MACE-MPA-0 (machine-learned potential) predicts that Hg2ZnSTe2 in P3m1 has a unit cell volume (Z = 1) of 188.8 Å³.
HSE03 predicts that Sc2ZrZnC in P4/mmm has a volume of the unit cell of 90.65 Å³ and a number of atoms in the cell of 5.
GGA-PBEsol predicts that Au2Ag3Cu2 in Cmmm has a unit-cell volume of 214.2 Å³, a number of formula units Z of 2 and a volume per atom of 15.30 Å³.
r²SCAN+rVV10 gives RbNaPa2S5 in I4/mcm a cell volume V of 878.0 Å³ and a number of atoms in the cell of 36.
r²SCAN+rVV10 predicts that SnO2 in P321 has a unit-cell volume of 318.6 Å³ and a number of formula units Z of 9.
HISS gives Mn2AlIn in P4/mmm (remark: doubtful) a volume of the conventional unit cell of 74.23 Å³, a number of formula units Z of 1 and a volume per atom of 18.56 Å³.
r²SCAN+D4 predicts that K3Cu2AgC6 in C2/m has a volume of the conventional unit cell (24 atoms) of 539.3 Å³.
GGA-PBEsol gives In3Ga2As3Sb2 in I-4m2 a unit cell volume of 567.6 Å³ and a number of formula units Z of 2.
r²SCAN predicts that PrCdGa in P-62m has a volume of the unit cell of 216.8 Å³ and a number of formula units Z of 3.
TPSS predicts that HfPd5Zn in P4/mmm has a volume of the conventional unit cell (Z = 1) of 112.2 Å³.
r²SCAN predicts that NbFeSn in Pnma has a conventional cell volume of 204.8 Å³ and a number of formula units Z of 4.
r²SCAN gives CoBeGe2P4 in I-4 a unit cell volume (16 atoms) of 291.2 Å³ and a volume per atom of 18.20 Å³.
GGA-PBE predicts that NaHg2 in P6/mmm has a conventional cell volume (3 atoms) of 77.39 Å³.
r²SCAN gives Co2Al4O9 in P-3c1 a unit cell volume of 255.3 Å³, a number of formula units Z of 2 and a volume per atom of 8.510 Å³.
r²SCAN predicts that RhNi3 in P63/mmc has a conventional cell volume (8 atoms) of 92.11 Å³ and a volume per atom of 11.51 Å³.
r²SCAN predicts that Y3Zr2N4 in P-3m1 has a unit cell volume of 136.9 Å³ and a number of formula units Z of 1.
HSE06+D3 gives Cu2CoSe3 in Cc a volume of the conventional unit cell of 481.9 Å³, a number of atoms in the cell of 24 and a volume per atom of 20.08 Å³.
r²SCAN predicts that CuNbO3 in P21/c has a unit cell volume of 221.2 Å³ and a number of atoms in the cell of 20.
vdW-DF3-opt2 predicts that C14 HfMn2 in P63/mmc has a cell volume V of 164.6 Å³ and a number of formula units Z of 4.
r²SCAN+rVV10 gives ErICl2 in C2/m a unit-cell volume (Z = 4) of 533.4 Å³ and a volume per atom of 33.34 Å³.
PET-MAD-S 1.6 (machine-learned potential) predicts that HfZrO4 in Cmmm has a unit-cell volume of 152.4 Å³ and a number of atoms in the cell of 12.
r²SCAN gives CaRhIn in P-62m a volume of the unit cell (9 atoms) of 194.1 Å³.
r²SCAN+D3(BJ) predicts that Al3B5As8 in P3m1 has a cell volume of 267.4 Å³, a number of atoms in the cell of 16 and a volume per atom of 16.71 Å³.
SCAN predicts that half-Heusler MgCuSn has a cell volume V of 232.0 Å³, a number of atoms in the cell of 12 and a volume per atom of 19.34 Å³.
GGA-PBEsol gives Ir5PdGe2Si in Amm2 a cell volume of 259.4 Å³, a number of atoms in the cell of 18 and a volume per atom of 14.41 Å³.
r²SCAN predicts that BaAuAgGe2 in F222 has a cell volume (20 atoms) of 456.9 Å³.
r²SCAN+U+rVV10 predicts that KGdCuO3 in C2/m has a unit cell volume (Z = 4) of 340.1 Å³ and a volume per atom of 14.17 Å³.
GGA-PBEsol gives Li2TaNbO6 in Pmm2 a cell volume of 123.4 Å³ and a number of formula units Z of 1.
HSE gives SrPd2Sn2 in P-1 a unit cell volume of 119.7 Å³, a number of formula units Z of 1 and a volume per atom of 23.95 Å³.
r²SCAN predicts that PtPdV6Si3Ge in Pm has a volume of the conventional unit cell of 162.8 Å³ and a number of formula units Z of 1.
r²SCAN predicts that Ir6SnGe in P4/nbm has a unit cell volume of 240.8 Å³, a number of formula units Z of 2 and a volume per atom of 15.05 Å³.
revTPSS predicts that NbW4TiC6 in P-6m2 has a unit cell volume (Z = 1) of 126.7 Å³.